DFT results

According to r2SCAN+rVV10, the YAgP2Se6 bilayer has an interlayer normal stiffness of 41.1 GPa/nm, an interlayer shear force constant per unit area of 17.5 GPa/nm and a van der Waals gap (nucleus to nucleus) of 3.153 Å. According to r2SCAN+rVV10, the ZrSe3 bilayer has an interlayer normal stiffness of 57.4 GPa/nm, an interlayer shear force constant per unit area of 15.3 GPa/nm and a van der Waals gap (nucleus to nucleus) of 3.162 Å.